Computed values

Task: estimate the r²SCAN+rVV10 result for the tetragonal ZrSiS(001)/cubic KHgF₃(100) interface.
Answer: shortest nearest-neighbor distance across the interface 2.04 Å and interface dipole potential step ΔV 0.63 eV